SG4 run on hafnium tantalum nitride Hf₃TaN (Pm3̄m) finished: ΔH_f = -0.75 eV per atom
WC run on Y5In3 (C2/c), Hf substituting for Y (6-fold site), 1 in 20 (remark: doubtful: the average over energy may be far from the value at the Fermi level itself, and can even change the other way) finished: near-Fermi-level density of states (DOS, window half-width ≈ 0.4 eV) = 1.030 states/eV per atom
DFT-LDA run on Mo2Se3Te, S substituting for Se (site 2 of 3) in a sheet, 1 in 18 finished: calculated widest gap in the density of states around E_F = 1.324 eV, calculated energy gap between occupied and unoccupied states = 1.324 eV
r2SCAN+rVV10 run on lead selenide PbSe₂ (Pa3̄) finished: m*_DOS (electrons) = 3.8 m_e, effective DOS N_c (T = 300 K) = 1.8e+20 cm⁻³, energy difference between the first and second conduction bands = 0.00 eV, hole effective mass = 0.25 m_e, valence-band density-of-states effective mass = 0.52 m_e, valence band effective density of states N_v at room temperature = 9.4e+18 cm⁻³
r2SCAN meta-GGA run on Hf2TiIrAu2Al3 (Amm2) finished: plasma energy ħω_p = 2.71 eV, rms electron group velocity at E_F = 3.19 ×10⁵ m/s, electrical resistivity times electron MFP = 24.3 ×10⁻¹⁶ Ω m², lowest plasma frequency ω_p = 2.02 eV, max. plasma freq. = 3.70 eV, resistivity × MFP along the best axis = 12.6 ×10⁻¹⁶ Ω m²
r2SCAN+U run on LiNiBO3 (P-6), (20-21) surface (remark: may be polar) finished: surface energy γ = 1.21 J/m^2
HSE06 + SOC run on La₂Te₄O₁₁ (C2/c), electrons as charge carriers finished: peak relaxation-time-normalized power factor at room temperature = 8.2 ×10¹⁰ W/(m K² s), peak relaxation-time-normalized power factor at 600 K = 11 ×10¹⁰ W/(m K² s), peak relaxation-time-normalized power factor at 900 K = 13 ×10¹⁰ W/(m K² s)
r2SCAN meta-GGA run on Zr-Ir-Pt compound ZrIr₂Pt (P4/mmm) finished: shear modulus = 164 GPa, Young's modulus = 411 GPa, Poisson coefficient = 0.25, ρ_calc = 17.8 g cm⁻³, incompressibility K = 276 GPa, universal elastic anisotropy index = 0.26
r2SCAN+rVV10 run on RbTaOBr₂Cl₂ (C2) finished: energy above the convex hull = 23 meV per atom, energy of cohesion = 4.48 eV per atom, ρ_calc = 4.55 g cm⁻³, DFT+SOC formation energy = -1.967 eV per atom
HSE06 + SOC run on silver cadmium gallium oxide AgCd₂GaO₄ (I4̄2m), electrons as charge carriers finished: Seebeck coefficient at room temperature and a carrier concentration of 1e+18 cm⁻³ = -299 μV K⁻¹, Seebeck coefficient at room temperature and a carrier concentration of 1e+19 cm⁻³ = -127 μV K⁻¹, Seebeck coefficient at room temperature and a carrier concentration of 1e+20 cm⁻³ = -33 μV K⁻¹
r2SCAN meta-GGA run on KGeON (Pca2₁), 600 K finished: median heat-carrier MFP = 14 nm, median group velocity of heat-carrying phonons = 3.0 km s⁻¹, median relaxation time τ of the heat carriers = 3.7 ps
HSE06 hybrid DFT run on AmSbO₄ (P2₁/c) finished: calculated electronic band gap = 2.34 eV
SevenNet-l3i5 (machine-learned potential) run on hafnium molybdenum silicide Hf₄MoSi₃ (I4/mcm) finished: C44 = 41.03 GPa, ν_H = 0.337, longitudinal wave velocity of the polycrystalline aggregate = 4.564 km s⁻¹, polycrystalline shear wave velocity = 2.263 km s⁻¹, Debye temperature (elastic) = 291.3 K
PET-OMAD-S (machine-learned potential) run on MgAl2B6 (P6/mmm) finished: bulk modulus = 162 GPa
r2SCAN meta-GGA run on Mn-Rh-Ga-Al compound MnRh₂Ga₂Al₂ (P4mm) (remark: the magnetic order is undecided) finished: largest atomic magnetic moment = 3.40 μB, saturation magnetic polarisation J_s = 0.00 T, absolute value of the spin polarization at E_F = 0.00 %, FM stabilisation energy against the most favourable competing order = 0.0 meV per magnetic atom
r2SCAN meta-GGA run on Cu₂GeSe₄ (I4̄2m) finished: imaginary part of the interband dielectric function at 0.5 eV = 45, imaginary part of the interband dielectric function at 0.75 eV = 20, imaginary part of the interband dielectric function at 1 eV = 9.7, imaginary part of the interband dielectric function at 1.25 eV = 3.9, imaginary part of the interband dielectric function at 1.5 eV = 1.7, imaginary part of the interband dielectric function at 2 eV = 1.8
r2SCAN+rVV10 run on Ce₄C₂IBr₄ (C2/m) finished: N_5d(E_F) of Ce in states/(eV·Ce atom) = 0.25, N_4f(E_F) of Ce in states/(eV·Ce atom) = 0.13, N_2p(E_F) of C in states/(eV·C atom) = 0.012, N_5p(E_F) of I in states/(eV·I atom) = 0.013, N_4p(E_F) of Br in states/(eV·Br atom) = 0.014
r2SCAN meta-GGA run on Y-Pt-Ga compound Y₃Pt₄Ga₂ (C2/m) finished: ⟨V_Bader⟩(Y) = 15.5 Å³, ⟨V_Bader⟩(Pt) = 26.1 Å³, ⟨V_Bader⟩(Ga) = 16.1 Å³
r2SCAN+U run on indium chromium fluoride InCrF₆ (R3̄), 600 K finished: cubic anharmonic force as a percentage of the harmonic force at classical thermal displacements = 27, four-phonon percentage of the total scattering rate of heat-carrying phonons = 19, tunnelling contribution as a percentage of thermal conductivity = 15
r2SCAN meta-GGA run on BaGeSi₃O₉ (P6̄c2) (remark: signs depend on the cell's orientation) finished: r22 (electronic contribution) = -0.27 pm/V
r2SCAN+rVV10 with HSE06 band edges run on tetragonal TeO₂ (101) on top of orthorhombic AlTaO₄ (010) finished: valence-band edge of the film above that of the substrate = 0.06 eV, conduction-band edge of the film above that of the substrate = -0.80 eV
HSEsol run on gallium aluminum nitride GaAl₂N₃ (C2/m), (100) slab, d_slab = 6.2 Å finished: E_vac − E_VBM = 5.31 eV
r2SCAN meta-GGA run on CuCrSnS4 (Imma), at 600 K finished: lattice heat conductivity = 4.0 W/m-K, phonon thermal conductivity of the isotopically pure crystal = 4.0 W/m-K, lattice thermal conductivity at a grain size of 100 nm = 2.2 W/m-K, lattice thermal diffusivity = 1.9 mm²/s, volumetric heat capacity at constant volume = 2.13 MJ/(m³ K), heat-capacity-weighted anharmonic phonon linewidth as a percentage of frequency = 3.2
r2SCAN meta-GGA run on tungsten molybdenum nitride WMoN₄ (Pmmn) finished: net magnetization = 0.00 μB/atom
r2SCAN+rVV10 run on SrIn₂Te₂Se₂ (Cccm) finished: dE_g/dP = -45.3 meV/GPa, calculated band gap volume deformation potential = 1.24 eV, incompressibility K = 27.3 GPa
DD-RSH-CAM run on titanium ruthenium arsenide Ti₂Ru₃As₂ (R3m), Se substituting for As, 3a site at (0, 0, 0.74) (remark: further charges may be stable) finished: charge-state transition level (1+/0) referenced to the VBM = 0.57 eV, charge-state transition level (1+/0) under the CBM = 0.00 eV
DFT (PBEsol) run on Au₂AsPO₈ (C2), uniaxial strain ε = +3.6% along [010] finished: static ε_r = 6.0
r2SCAN meta-GGA run on strontium iridium arsenide SrIrAs (I4₁md) finished: plasma energy ħω_p = 2.48 eV, rms electron group velocity at E_F = 3.19 ×10⁵ m/s, electrical resistivity times electron MFP = 31.0 ×10⁻¹⁶ Ω m², lowest plasma frequency ω_p = 2.40 eV, max. plasma freq. = 2.52 eV, resistivity × MFP along the best axis = 25.9 ×10⁻¹⁶ Ω m²
r2SCAN meta-GGA run on zinc titanium selenide ZnTi₂Se₄ (Fd3̄m) finished: site-resolved magnetic moment (Ti) = 0.85 μB, site-resolved magnetic moment (Se) = -0.04 μB
r2SCAN meta-GGA run on La-Au-Sn compound LaAuSn (F4̄3m), 300 K finished: median heat-carrier MFP = 62 nm, median group velocity of heat-carrying phonons = 1.8 km s⁻¹, median relaxation time τ of the heat carriers = 21 ps
r2SCAN+rVV10 run on sodium cerium yttrium selenide Na₃CeY₃Se₈ (R3̄m) finished: energy above the convex hull = 43 meV per atom, energy of cohesion = 4.76 eV per atom, ρ_calc = 4.56 g cm⁻³
r2SCAN+rVV10 run on Ca-Ru compound Ca₃Ru (Cmcm) finished: bare intraband plasma frequency ħω_p = 3.17 eV, lowest principal unscreened plasma frequency = 2.60 eV, lowest plasmon energy ħω_pl = 9.55 eV, plasmonic figure of merit −ε′/ε″ at 633 nm = 0.43, fraction of incident sunlight absorbed by an opaque specimen = 42 %, visible light transmittance of a 10 nm film = 34 %